Crystal, Symmetry, System, Method, Remark, Result
C32H26Mn2N4O10, "P-1, no. 2", -, r2SCAN+rVV10, -, Js 0.17 T
AgAlTi, "Imma, no. 74", -, r2SCAN + SOC, -, magnetic anisotropy constant K 0.10 MJ/m³; magnetocrystalline anisotropy (MCA) 0.033 meV per magnetic atom; magnetic anisotropy field HK 0.79 T; magnetic hardness parameter √(K/(μ₀M_s²)) 1.09; theoretical (BH)_max 22 kJ/m³; magnetic polarization J (spin only) 0.33 T
GeMnS3, "P2_1/c, no. 14", T = 300 K, r2SCAN+rVV10, -, heat-carrier mean free path (median) 34 nm; thermal-conductivity-weighted median phonon group velocity 1.9 km s⁻¹; median phonon scattering time for heat-carrying modes 11 ps
AgGaZn4, "C2/c, no. 15", -, r2SCAN meta-GGA, -, 4p orbital population per Ga atom (occupied states) 3.3; occupied Ga 4p band center relative to the Fermi level -3.79 eV
F6KRb2Rh, "I4/m, no. 87", -, r2SCAN meta-GGA, -, formation energy -2.63 eV per atom
V2O5, C2/m, V vacancy, r2SCAN+rVV10 with HSE06 band edges, further charges may be stable, number of unpaired spins in charge state +1 0.00; number of unpaired spins in charge state -1 2; number of unpaired spins in charge state -2 1; number of unpaired spins in charge state -5 0.00
InxGa1−xSe (x = 0.104), "P-6m2, no. 187", random solid solution, r2SCAN+rVV10, -, "E_mix 5.2 meV per atom; regular-solution interaction parameter 0.111 eV per shared site; crystal density 5.08 g/cc; deviation from Vegard's law, (V − V_Vegard)/V_Vegard 0.2 %"
Ba2As2O7 (barium pyroarsenate), "Imma, no. 74", -, SevenNet-l3i5 (machine-learned potential), -, V/N 13.7 Å^3/atom
Rh2SbTe3, "Pm, no. 6", -, r2SCAN meta-GGA, -, CIELAB lightness L* 75; a* -1; color parameter b* -3; chroma in the CIE L*a*b* colour space 4
Pd2Y5Zn, "I4/mcm, no. 140", -, r2SCAN meta-GGA, -, Curie temperature 13 K; magnetic ordering temperature in the mean-field approximation 17 K; TCW 16 K; bandwidth of spin-wave excitations 125 meV
CdMgS4Zn2, "I-42m, no. 121", -, r2SCAN meta-GGA, -, hydrogenic donor binding energy 49.1 meV; effective Bohr radius of a hydrogenic donor 18.0 Å; ε_static (point-charge screening) 8.1
NiSO4 (nickel sulfate), "Cmcm, no. 63", -, r2SCANh, -, computed band gap 4.42 eV